Compound  Symmetry  Case  Functional  Remark  Result
Ho2O2S  P-3m1  -  DFT-r2SCAN  -  average phonon frequency of the Ho atoms 140 cm^-1; average phonon frequency of the O atoms 429 cm^-1; average phonon frequency of the S atoms 249 cm^-1
MnAl6  Cmcm  (111) surface, ending in Al over Al and Al  DFT-r2SCAN  -  electron work function 4.28 eV
Sn6SSe3Te2  P3m1  -  PET-OMAD-S (machine-learned potential)  without LO-TO splitting  top zone-centre optical mode 190 cm^-1
SrSb2O6(10-12) (P-31m)/MgTiO3(01-12) (R-3)  -  -  r²SCAN+rVV10  -  work per unit area to separate the interface into two free surfaces 1.45 J m⁻²; minimum interfacial distance 1.92 angstrom; interface dipole Δ 0.0144 eV